Computed values

Calculations on crystalline Ti on amorphous HfSiO4 with 7 O/nm² between them with r2SCAN meta-GGA (remark: a learned potential made the glass; this method failed its lab check) yield an effective work function (EWF) of 4.211 eV.

Calculations on crystalline VZrN2 on amorphous HfO2 with 2 O/nm² between them with r2SCAN meta-GGA (remark: a learned potential made the glass; this method failed its lab check) yield an effective work function (EWF) of 4.070 eV.

Calculations on W3V on amorphous Al2O3 with r2SCAN meta-GGA (remark: a learned potential made the glass; this method failed a lab check: effective work function on HfO₂) yield an effective work function (EWF) of 3.818 eV.

With r2SCAN meta-GGA, we obtain for crystalline Ta3Os/HfSiO4, with 4.5 O/nm² at the interface (remark: a learned potential made the glass; this method failed its lab check) an effective work function (EWF) of 4.414 eV.

With r2SCAN meta-GGA, we obtain for largely disordered NbY/HfO2, with 2 O/nm² at the interface (remark: a learned potential made the glass; this method failed its lab check) an effective work function (EWF) of 3.471 eV.

With r2SCAN meta-GGA, we obtain for Ti3Be/ZrO2 (remark: a learned potential made the glass; this method failed a lab check: effective work function on HfO₂) an effective work function (EWF) of 3.767 eV.

Calculations on largely disordered AlTl/HfO2, with 4.5 O/nm² at the interface with r2SCAN meta-GGA (remark: a learned potential made the glass; this method failed its lab check) yield an effective work function (EWF) of 3.731 eV.